{"formula": "C18H26", "sg": "P-1", "xc": "DFT-HSE06", "calculated bandgap energy [eV]": 3.75}
{"formula": "BaNi2Pd3", "sg": "P6/mmm", "case": "u: 3.0, double counting: fixed, kelvin: 600", "xc": "PBEsol+DMFT at 600 K with U = 3 eV and a fixed double counting, paramagnetic", "energy gap from paramagnetic DMFT [eV]": 0.0, "mass enhancement m*/m from DFT+DMFT": 1.40, "DMFT Sommerfeld coefficient per mole of formula units [mJ/(mol K²)]": 27.8, "largest dynamically screened local magnetic moment along a single axis in the paramagnetic phase (DMFT) [μ_B]": 0.40, "maximum DMFT instantaneous local moment √⟨m_z²⟩ [μ_B]": 1.05}
{"formula": "MgCd2ZnSe4", "sg": "I-4", "case": "holes", "xc": "r²SCAN+SOC", "max. power factor/τ (T = 300 K) [×10¹⁰ W/(m K² s)]": 7.6, "max. power factor/τ (T = 600 K) [×10¹⁰ W/(m K² s)]": 27, "max. power factor/τ (T = 900 K) [×10¹⁰ W/(m K² s)]": 50}
{"formula": "Cs2TlCd2Cl7", "sg": "I4/mmm", "xc": "DFT-HSE06", "calculated bandgap energy [eV]": 3.91}
{"formula": "Mg2SeS (10-17) surface", "sg": "R-3m", "case": "half a layer of Se termination above Mg", "xc": "DFT-r2SCAN", "direction-averaged surface stress (tensile positive) [N/m]": 0.9}
{"formula": "PbLa2Se4 (100) surface", "sg": "I-42d", "xc": "DFT-r2SCAN", "γ_surf [J/m^2]": 0.44}
{"formula": "Nb2CP MAX phase", "xc": "DFT-r2SCAN", "width of the hyperbolic frequency range [eV]": 0.00, "average imaginary part of the interband relative permittivity (800–2500 nm)": 35}
{"formula": "ScPt2Be3", "sg": "P6/mmm", "xc": "DFT-r2SCAN", "calculated density [g cm⁻³]": 9.63, "signed distance to the hull of all other phases (positive above) [meV/atom]": 53, "cohesive energy [eV per atom]": 5.25, "DOS at the Fermi level [per eV per atom]": 0.46}
{"formula": "orthorhombic magnesium silicon nitride", "sg": "Pna21", "case": "valence-band holes", "xc": "PBEsol on HSE06 bands", "phonon cutoff energy [meV]": 129}
{"formula": "Sc2VIr5B2", "sg": "P4/mbm", "xc": "DFT-r2SCAN", "spectral reflectance R(λ) at 450 nm [%]": 51, "spectral reflectance R(λ) at 550 nm [%]": 54, "spectral reflectance R(λ) at 633 nm [%]": 54, "spectral reflectance R(λ) at 650 nm [%]": 53}
{"formula": "half-Heusler DyNiSb", "case": "valence-band holes", "xc": "DFT-HSE06", "thermopower at 600 K for a doping level of 1e+18 cm⁻³ [uV/K]": 254, "thermopower at 600 K for a doping level of 1e+19 cm⁻³ [uV/K]": 329, "thermopower at 600 K for a doping level of 1e+20 cm⁻³ [uV/K]": 157, "thermopower at 600 K for a doping level of 1e+21 cm⁻³ [uV/K]": 47}
{"formula": "LiUPuS4", "sg": "Imma", "xc": "r²SCAN+rVV10", "U-site μ_spin magnitude (incl. SOC) [μ_B]": 1.80, "Pu-site μ_spin magnitude (incl. SOC) [μ_B]": 4.48, "total spin magnetic moment with spin-orbit coupling [μB per formula unit]": 1.90}